r2SCAN predicts that LaAu3Ga7 (R-3c) has a states at the Fermi level of 0.20 per eV per atom.
r2SCAN gives tetragonal CaRh<sub>2</sub>Sn<sub>2</sub> (P4/nmm, No. 129) a states at the Fermi level of 0.48 per eV per atom.
r2SCAN gives tetragonal ZrPd<sub>7</sub>Ga<sub>2</sub> (I4/mmm, No. 139) a states at the Fermi level of 0.35 per eV per atom.
r2SCAN gives Hf2TiGa (P4/mmm) a states at the Fermi level of 0.74 per eV per atom.
r2SCAN gives cubic Hf<sub>2</sub>MoPt (Fm-3m, No. 225) a states at the Fermi level of 0.33 per eV per atom.
r2SCAN gives tetragonal VCuSn<sub>4</sub> (P4/mcc, No. 124) a states at the Fermi level of 0.52 per eV per atom.
r2SCAN gives tetragonal LaGaSn<sub>2</sub> (P4/mmm, No. 123) a states at the Fermi level of 0.36 per eV per atom.
r2SCAN gives Sr3CaIr8 (R3m) a states at the Fermi level of 0.64 per eV per atom.